RhNiCu3Al5 [P4mm] (-2% biaxial strain in the (100) plane) was studied in r²SCAN, where its length of lattice vector c equals 14.15 Å, its ρ equals 6.417 g/cm3, its avg. NN distance rNN equals 2.531 Å, its d_min(Al–first shell) equals 2.480 Å, its longest Al bond length in the first coordination shell equals 3.059 Å and its ε⊥ (normal to the (100) plane) equals 2.946 %. Within HSE, Ba2ScTaS6 [#14] is found to have a theoretical direct gap Eg^dir of 1.58 eV, a theoretical energy gap including spin-orbit interaction of 1.48 eV and a theoretical minimum direct band gap with spin-orbit coupling of 1.48 eV. Mg2Ga2Se4S [#164] was studied in r²SCAN+rVV10, where its Mg c-axis RMS displacement at 298 K equals 0.117 Å, its Mg RMS displacement ⊥ c at 298 K equals 0.118 Å, its Ga c-axis RMS displacement at 298 K equals 0.109 Å, its Ga RMS displacement ⊥ c at 298 K equals 0.103 Å, its Se c-axis RMS displacement at 298 K equals 0.105 Å and its Se RMS displacement ⊥ c at 298 K equals 0.105 Å. Within r²SCAN, Y2MgPd3 [P-3m1] is found to have a lightness in the CIE L*a*b* color space of 79, a colour parameter a* of 8, a CIELAB yellow-blue coordinate b* of 23 and a chroma C* of 24. Pb4GeSn3 [#215] was studied in r²SCAN, where its min. optical phonon freq. at Γ (imag. as negative) equals 21.67 cm^-1. Within r²SCAN+D3(BJ), orthorhombic silicon diselenide (at p = 2 GPa) is found to have a min. optical phonon freq. at Γ (imag. as negative) of 71.40 cm^-1, an average κL at 300 K of 6.588 W m-1 K-1 and a mean phonon thermal conductivity κph at 300 K, excluding phonon-isotope scattering of 6.955 W m-1 K-1. CsCu3O2 [#164] (temperature: 900, bands: hse06, carriers: electrons, doping: 19) was studied in r²SCAN's bands fitted to HSE06's (with spin-orbit coupling), where its Eg used (HSE06+SOC) equals 2.84 eV. Within r²SCAN, CsCdAlF6 [#74] is found to have an average Bader volume per Cs atom of 36.7 Å³, an average Bader volume per Cd atom of 14.3 Å³, an average Bader volume per Al atom of 3.0 Å³ and an average Bader volume per F atom of 14.7 Å³.